Computed values

[r2SCAN] Sc3CoIn3Ge2 [P-62m]: number of electrons in occupied 5p states per In atom = 2.3, band center ε_5p − E_F of occupied In states = -3.89 eV, number of electrons in occupied 4s states per Ge atom = 1.3, band center ε_4s − E_F of occupied Ge states = -9.26 eV, number of electrons in occupied 4p states per Ge atom = 3.2, band center ε_4p − E_F of occupied Ge states = -3.31 eV
[r2SCAN+U] Ti₄LaBa₃O₁₂ [P4/mmm, tetragonal]: number of electrons in occupied 5p states per Ba atom = 5.9, band center ε_5p − E_F of occupied Ba states = -13.02 eV, number of electrons in occupied 5d states per La atom = 1.0, band center ε_5d − E_F of occupied La states = -5.46 eV, number of electrons in occupied 4f states per La atom = 0.2, band center ε_4f − E_F of occupied La states = -4.39 eV
[r2SCAN] Co3In2Ge2 [C2/m]: number of electrons in occupied 4s states per Ge atom = 1.4, band center ε_4s − E_F of occupied Ge states = -9.31 eV, number of electrons in occupied 4p states per Ge atom = 2.8, band center ε_4p − E_F of occupied Ge states = -4.22 eV
[r2SCAN+rVV10] SnLa₆As₄ [Cmcm, orthorhombic]: number of electrons in occupied 5d states per La atom = 2.0, number of electrons in occupied 4f states per La atom = 0.1, band center ε_4f − E_F of occupied La states = -1.81 eV, number of electrons in occupied 5s states per Sn atom = 1.4, band center ε_5s − E_F of occupied Sn states = -6.73 eV, number of electrons in occupied 5p states per Sn atom = 3.1